{"compound": "tetragonal La₂HfIr₄Ge₃", "space_group": "P4̄m2, No. 115", "method": "DFT (r2SCAN)", "reflectance at 450 nm [%]": 46, "reflectance at 550 nm [%]": 40, "reflectance at 633 nm [%]": 42, "reflectance at 650 nm [%]": 42}
{"compound": "skutterudite NdOs₄Sb₁₂", "method": "DFT (r2SCAN)", "reflectance at 450 nm [%]": 52, "reflectance at 550 nm [%]": 47, "reflectance at 633 nm [%]": 46, "reflectance at 650 nm [%]": 47}